Calculated properties

rhombohedral Sr₂SCl₂ [R-3m] by PET-OMAD-S+D3(BJ) (machine-learned potential) → conventional cell volume (hexagonal axes) 412.1 Å³, number of formula units Z 3
triclinic PtNi₂Te₃SeS₂ [P1] by r2SCAN+rVV10 → unit-cell volume (9 atoms) 179.9 Å³
AmTaN3 [Pnma] by r2SCAN → conventional cell volume (20 atoms) 251.6 Å³
Ca3ZnO4 [P4/mmm] by r2SCAN+rVV10 → volume of the conventional unit cell (Z = 1) 101.7 Å³, volume per atom 12.71 Å³
SrSi6N8 [Imm2] by r2SCAN → cell volume V (30 atoms) 352.0 Å³
gamma-FeO₂H [Cmcm] by r2SCAN+U → unit-cell volume (16 atoms) 140.8 Å³, volume per atom 8.800 Å³
tetragonal NaSrGa₆ [P4/mmm] by PBE → unit-cell volume (8 atoms) 172.5 Å³
orthorhombic NbGa [Cmcm] by PBEsol → volume of the conventional unit cell (Z = 4) 129.4 Å³
monoclinic Zr₂S₂SeTe [P2₁/m] by PET-OMat-S (machine-learned potential) (remark: doubtful: it relaxed to a cell whose proportions differ from the given one's by over 8%) → unit cell volume (12 atoms) 372.3 Å³
trigonal SnSSe [P-3m1] by r2SCAN+D3(BJ) (remark: doubtful) → cell volume V 147.6 Å³, number of formula units Z 2
TaNbO5 [Cmmm] by PET-OMAD-S (machine-learned potential) → unit cell volume (28 atoms) 527.0 Å³, volume per atom 18.82 Å³
monoclinic Nb₃VMo [C2/m] by r2SCAN → volume of the unit cell 335.2 Å³, number of formula units Z 4